* monoclinic K2AgPbBr6 in P2_1/c, monoclinic: r2SCAN+rVV10 (ρλ)_max (worst transport axis) 78.1 ×10⁻¹⁶ Ω m²